We ran r²SCAN on Mn3Co [Cmcm, No. 63] and found that its cobalt electric field gradient (V_zz) is -1.06 ×10²¹ V/m², its asymmetry parameter η of the Co EFG tensor is 0.54, its size of the Co NMR quadrupolar coupling C_Q is 10.8 MHz and its maximum cobalt nuclear quadrupole resonance (NQR) frequency is 2.24 MHz.
We ran r²SCAN+rVV10 on Lu2In3P5 [Pm, No. 6] and found that its crystallographic density D_x is 6.00 g/cm³, its decomposition energy ΔE_d (compound minus competing phases) is 50 meV per atom, its cohesive energy E_c is 4.37 eV/atom and its density of states at the Fermi energy is 0.03 per eV per atom.
We ran HSE06 on Rb2Tl2ZnF6 [C2/m, No. 12] and found that its computed E_g^dir is 5.09 eV, its bandgap calculated with spin–orbit coupling (SOC) is 4.55 eV and its computed E_g^dir (with SOC) is 4.90 eV.
Measurements on Ag2ZnSnS4 (pirquitasite, I-4) find a density of 4.822 g/cm³ (calculated from X-ray cell, X-ray diffraction). When Ag2ZnSnS4 [Pmn21] is calculated with r²SCAN+rVV10, the crystallographic density D_x is 4.85 g/cm³, the decomposition energy ΔE_d (compound minus competing phases) is 18 meV per atom and the cohesive energy E_c is 3.45 eV/atom.
We ran r²SCAN on ordered HgSe0.25S0.75 [P3121, No. 152] and found that its shear modulus is 11 GPa and its Young's modulus is 27 GPa.
When La4CoNi [P21/m, No. 11] is calculated with r²SCAN, the magnetic moment is 0.00 μB per atom.
We ran r²SCAN+U on CaZnCo2F8 [Cmmm] and found that its distance to the convex hull is 37 meV per atom and its crystallographic density D_x is 4.12 g/cm³.
We ran BEEF-vdW on a neutral vacancy on the silicon sublattice (V(Si)) (site 4 of 6) in Si11C [P-4m2, No. 115] (48 atoms/cell) and found that its N(E) within ~0.4 eV of E_F is 0.123 states/eV per atom.
When CaHfZrIr2 [I-4m2, No. 119] is calculated with r²SCAN, the mean Bader charge on calcium atoms is 1.42 e, the mean Bader charge on hafnium atoms is 1.45 e, the mean Bader charge on zirconium atoms is 1.48 e and the mean Bader charge on iridium atoms is -2.17 e.
When O2BrF [Cc] (at 3 GPa) is calculated with HSE06+D3, the computed E_g^dir is 4.138 eV.
We ran EAM (force field) on Co3Pt2Cu [C2/m, No. 12] (ε_biax = -0.75% in the (001) plane) and found that its volume is 12.1 Å3/atom.
When GeSi10C [P3m1, No. 156] (ε_biax = -2% in the (0001) plane) is calculated with r²SCAN, the lowest q = 0 optical phonon frequency ν_opt (minus sign if imaginary) is 69.51 cm-1.
We ran r²SCAN+U on V4Mo2O13 [P1, No. 1] and found that its magnetic moment is 0.32 μB per atom.
When LiBaAuS2 [P2/c, No. 13] is calculated with r²SCAN+rVV10 shifted to the HSE06 gap, the static refractive index n(0) is 2.34, the electronic contribution to the dielectric constant is 5.45, the refractive index at 589 nm is 2.48, the long-wavelength birefringence is 0.203, the birefringence (λ = 589 nm) is 0.252 and the Abbe value is 12.
We ran r²SCAN+rVV10 and r²SCAN on ordered Mg0.5Zn0.5Te [R3m, No. 160] and found that its C11 is 71.4 GPa, its C12 is 31.3 GPa, its C13 is 28.1 GPa, its C33 is 80.4 GPa, its C44 is 14.2 GPa and its C14 is -5.7 GPa.
When Bi2ZnO6 [P42/mnm] is calculated with r²SCAN, the volume-normalized absorption cross section of a small nanosphere in water (400–700 nm) is 8.6 μm²/μm³ and the volume-normalized absorption cross section of a small nanosphere in water (700–1350 nm) is 3.4 μm²/μm³.
When CeNiSn [Pnma] is calculated with r²SCAN, the reflectance at 450 nm is 44 %, the reflectance at 550 nm is 46 %, the reflectance at 633 nm is 51 % and the reflectance at 650 nm is 51 %.
When Ta5Al3 [C2/m, No. 12] is calculated with r²SCAN, the average QTAIM atomic volume of Ta is 18.8 Å3.
When ZnAl2SnSb4 [I-42m] is calculated with TASK, the computed E_g^dir is 1.228 eV.
We ran r²SCAN on ordered Rb0.25K0.75O2 [I4/mmm, No. 139] and found that its CBM effective mass is 6.20 m_e.
When NaGeWO5 [C2/c, No. 15] is calculated with r²SCAN+U, the size of the Ge NMR quadrupolar coupling C_Q is 10.2 MHz, the maximum germanium nuclear quadrupole resonance (NQR) frequency is 1.69 MHz, the tungsten electric field gradient (V_zz) is -27.3 ×10²¹ V/m² and the asymmetry parameter η of the W EFG tensor is 0.63.
We ran r²SCAN+U on SrMn(PO4)2 [P-1, No. 2] and found that its T_C is 7.5 K, its mean-field transition temperature T_MF is 22 K, its θ_CW is 22 K and its energy span of the magnon dispersion is 6.7 meV.
When Pd7GaTe2 [I4/mmm, No. 139] is calculated with r²SCAN, the shear modulus is 29.4 GPa, the Young's modulus is 82.1 GPa, the Poisson's coefficient ν is 0.40, the crystallographic density D_x is 10 g/cm³, the bulk modulus is 131 GPa and the elastic anisotropy (universal index) is 3.8.
We ran r²SCAN on Ag3Au12Zn [P4/mmm] and found that its wavelength of the dip in R(λ) is 460 nm and its reflectivity at the bottom of the spectral dip is 40 %.